Simulation summary

We ran DFT-r2SCAN on Ca6ZnIn (space group I4/mmm) and found that its position of the reflectivity dip is 420 nm and its reflectivity at the dip wavelength is 40 %.